[r2SCAN+rVV10 with HSE06 band edges] Ag(001) bonded to zircon-structured HfSiO4(100): Schottky barrier height for electrons = 2.58 eV
[HSE06 + SOC] LiBa4CuO10C2 (I-42m), p-type transport: thermopower S with 1e+18 carriers/cm³ at 300 K = 629 uV/K, thermopower S with 1e+19 carriers/cm³ at 300 K = 430 uV/K, thermopower S with 1e+20 carriers/cm³ at 300 K = 233 uV/K, thermopower S with 1e+21 carriers/cm³ at 300 K = 44 uV/K